UPtP$_2$ (P4/nmm) by PET-OMat-S (machine-learned potential) → lowest optical phonon at the zone centre (negative if imaginary) 37.13 cm⁻¹
W4S3Se5 (P3m1) by GFN1-xTB (tight binding) (remark: doubtful: it relaxed to a cell whose proportions differ from the given one's by over 8%) → lowest optical phonon at the zone centre (negative if imaginary) 15.62 cm⁻¹